DFT results

| compound | symmetry | functional | 450 nm reflectance [%] | 550 nm reflectance [%] | 633 nm reflectance [%] | 650 nm reflectance [%] |
|---|---|---|---|---|---|---|
| PrIrGe | Pnma | r2SCAN | 47 | 45 | 44 | 45 |
| Y3Cu2Ga3 | Cmcm | r2SCAN | 39 | 47 | 53 | 54 |
| Mg3PdIn | C2/m | r2SCAN | 70 | 66 | 62 | 62 |
| BaSn | I41/amd | r2SCAN | 49 | 40 | 44 | 44 |
| La2Cu4Ge3Si | P-4m2 | r2SCAN | 51 | 50 | 50 | 50 |
| Ba5Mg4Ag4 | I4/m | r2SCAN | 57 | 64 | 65 | 64 |
| MgPd6Cu5 | Cmmm | r2SCAN | 56 | 61 | 63 | 64 |
| BaAuZn2 | R3m | r2SCAN | 37 | 62 | 64 | 64 |
| La2Pt3CuAs4 | P-4m2 | r2SCAN | 48 | 46 | 41 | 41 |
| SrGa2Sn | Pnma | r2SCAN | 57 | 59 | 62 | 63 |
| La2Pt6GaB | I4mm | r2SCAN | 53 | 54 | 60 | 63 |
| In4GeS3 | Pmmn | r²SCAN+rVV10 | 37 | 35 | 36 | 36 |
| La6SbAs2S3 | C2/m | r²SCAN+rVV10 | 29 | 27 | 22 | 21 |
| Ba2In4GaAl3 | P-4m2 | r2SCAN | 65 | 61 | 58 | 57 |
| ScZrSnC | P63mc | r2SCAN | 48 | 52 | 53 | 52 |
| Y2Rh4Ga3Ge | P-4m2 | r2SCAN | 52 | 54 | 54 | 55 |
| Pt2Cu3Zn | P2_1/m | r2SCAN | 53 | 59 | 65 | 66 |
| Cu4Au3Ga4 | P1 | r2SCAN | 60 | 75 | 82 | 83 |
| AcOsAl4Si2 | P4/mmm | r2SCAN | 51 | 49 | 48 | 48 |
| HfRuIrGa | F-43m | r2SCAN | 41 | 52 | 53 | 53 |
| Cu15Al4Si | P4/mmm | r2SCAN | 51 | 47 | 76 | 78 |
| Ba2IrAuGe | P4/nmm | r2SCAN | 26 | 39 | 44 | 45 |
| Y2Cu2Sn3 | Cmcm | r2SCAN | 53 | 53 | 54 | 54 |
| Sb (antimony) | Cmce | r²SCAN+rVV10 | 59 | 59 | 58 | 58 |
| FeRh4Zn2Ga | P4/mmm | r2SCAN | 57 | 55 | 55 | 55 |
| Ag5Br6 | C2/m | r²SCAN+rVV10 | 13 | 10 | 7 | 6 |
| TbZnSn | P6_3/mmc | r2SCAN | 51 | 51 | 57 | 57 |
| LaPd2GaSi | P4/nmm | r2SCAN | 45 | 54 | 56 | 56 |
| ScZr2Ni4Ge2Si2 | Immm | r2SCAN | 50 | 49 | 49 | 50 |
| Sr5In4Sn | P4/mmm | r2SCAN | 59 | 51 | 67 | 68 |
| Ti2WZn | Fm-3m | r2SCAN | 52 | 56 | 61 | 62 |
| BaIrSnGe | P4/nmm | r2SCAN | 37 | 49 | 57 | 58 |